Simulation summary

Task: estimate the r2SCAN meta-GGA result for Ti2CuAl3 in #166.
Answer: C11 252 GPa, C12 57.3 GPa, C13 63.9 GPa, C33 271 GPa, C44 87.4 GPa and C14 -7.3 GPa